Formula, Symmetry, Method, Result
Ge2IrTe2Se2, C2/m, r²SCAN+rVV10, "mean ε2 over 800–2500 nm (interband only, no Drude term) 12"
Mg4TeO7, R3, LDA, ΔEf -1.61 eV/atom